First-principles data

Within DFT (PBE), AlInN2 (P4/nmm) is found to have a unit-cell volume of 87.84 Å³ and a number of formula units Z of 2.

Ag2Sc3Zn (P4/mmm) was studied in r2SCAN meta-GGA, where its cell volume equals 116.5 Å³ and its number of formula units Z equals 1.

Ba2SrIn2 (P-3m1) was studied in AM05, where its unit cell volume (5 atoms) equals 206.7 Å³ and its volume per atom equals 41.33 Å³.

Within vdW-DF-cx, Cu2GaTi (P4/mmm) is found to have a cell volume V (Z = 1) of 53.88 Å³.

Within DFT (PBEsol), Be3Pd2Y (P6/mmm) is found to have a cell volume V of 83.10 Å³, a number of formula units Z of 1 and a volume per atom of 13.85 Å³.

L12-ordered CuPt3 was studied in DFT (PBEsol), where its unit-cell volume equals 56.73 Å³ and its number of atoms in the cell equals 4.

Within r2SCAN+rVV10, Hf2N2Te (I4/mmm) is found to have a volume of the unit cell (Z = 2) of 169.5 Å³.

Within vdW-DF, Ba2HfO4 (I4/mmm) is found to have a unit cell volume (Z = 2) of 247.2 Å³.

Within r2SCAN+rVV10, LiNSr (P42/mmc) is found to have a unit cell volume of 107.0 Å³, a number of atoms in the cell of 6 and a volume per atom of 17.84 Å³.

Within DFT (PBE), V3NiN (Cmcm) is found to have a unit cell volume (20 atoms) of 225.2 Å³.

InNbS2 (P-6m2) was studied in r2SCAN+rVV10, where its conventional cell volume (Z = 1) equals 78.88 Å³ and its volume per atom equals 19.72 Å³.

BiKMg (P4/nmm) was studied in PET-OMat-S (machine-learned potential), where its unit cell volume equals 208.6 Å³ and its number of formula units Z equals 2.

Within DFT (PBE), Mn3RuS8 (R-3) is found to have a unit cell volume (hexagonal axes) of 523.2 Å³ and a number of formula units Z of 3.

HfVGe4 (C2/m) was studied in r2SCAN+SOC, where its cell volume V equals 195.1 Å³ and its number of atoms in the cell equals 12.

Within r2SCAN meta-GGA, Co4GeMn3 (I4/mmm) is found to have a cell volume V (16 atoms) of 183.8 Å³ and a volume per atom of 11.49 Å³.

Br5Pb2Rb (I4/mcm) was studied in r2SCAN+rVV10, where its conventional cell volume equals 1016 Å³ and its number of formula units Z equals 4.